r2SCAN meta-GGA run on Ti2NbRu (space group P4/mmm, #123) finished: interband imaginary permittivity ε″ at 0.5 eV = 67, interband imaginary permittivity ε″ at 0.75 eV = 56, interband imaginary permittivity ε″ at 1 eV = 40, interband imaginary permittivity ε″ at 1.25 eV = 31, interband imaginary permittivity ε″ at 1.5 eV = 27, interband imaginary permittivity ε″ at 2 eV = 24